crystal; space group; system; functional; result
monoclinic In7Pt4Ca3; C2/m; -; r²SCAN; "distance to the convex hull 49 meV/atom; cohesive energy per atom 4.02 eV atom⁻¹; total DOS at the Fermi energy 0.38 per eV per atom; bare Sommerfeld coefficient 12.7 mJ/(mol K²); crystallographic density D_x 9.02 g/cm³; ΔH_f (incl. SOC) -0.735 eV atom⁻¹"
tetragonal Zn4Ag3Co; P4/mmm; (110) slab, 4.0 Å thick film; PBEsol+DMFT; Sommerfeld coefficient γ 40.784 mJ/(mol K²)
rhombohedral Pt3CuO8; R-3m; -; r2SCAN+rVV10; "distance to the convex hull 113 meV/atom; cohesive energy per atom 4.31 eV atom⁻¹; total DOS at the Fermi energy 0.04 per eV per atom; bare Sommerfeld coefficient 1.1 mJ/(mol K²); crystallographic density D_x 9.33 g/cm³; ΔH_f (incl. SOC) -0.557 eV atom⁻¹"
ilmenite-type SnCdO3; -; -; r²SCAN; "lattice vibrational entropy at 50 K 9.0 J/(mol K); lattice vibrational entropy at 100 K 30.0 J/(mol K); lattice vibrational entropy at 200 K 72.5 J/(mol K); lattice vibrational entropy at 298 K 108.0 J/(mol K); lattice vibrational entropy at 600 K 184.5 J/(mol K); lattice vibrational entropy at 1000 K 245.5 J/(mol K)"
tetragonal PdNiZr4; P4/mcc; -; r²SCAN; "distance to the convex hull 5 meV/atom; cohesive energy per atom 5.64 eV atom⁻¹; total DOS at the Fermi energy 1.00 per eV per atom; bare Sommerfeld coefficient 14.22 mJ/(mol K²); crystallographic density D_x 7.62 g/cm³"
monoclinic SnCoS; P21/c; -; r²SCAN; "heat capacity C_v at 50 K 12.9 J/(mol K); heat capacity C_v at 100 K 36.0 J/(mol K); heat capacity C_v at 200 K 59.1 J/(mol K); heat capacity C_v at 298 K 66.9 J/(mol K); heat capacity C_v at 600 K 72.6 J/(mol K); heat capacity C_v at 1000 K 74.1 J/(mol K)"
Sc5Rh4Al; P4/mmm; -; r²SCAN; "distance to the convex hull 12 meV/atom; cohesive energy per atom 5.50 eV atom⁻¹; total DOS at the Fermi energy 0.34 per eV per atom; bare Sommerfeld coefficient 8.0 mJ/(mol K²); crystallographic density D_x 6.44 g/cm³"
tetragonal VMnMg6O8; P4/mmm; -; r2SCAN+U; "lattice vibrational entropy at 50 K 3 J/(mol K); lattice vibrational entropy at 100 K 30 J/(mol K); lattice vibrational entropy at 200 K 136 J/(mol K); lattice vibrational entropy at 298 K 243 J/(mol K); lattice vibrational entropy at 600 K 485 J/(mol K); lattice vibrational entropy at 1000 K 678 J/(mol K)"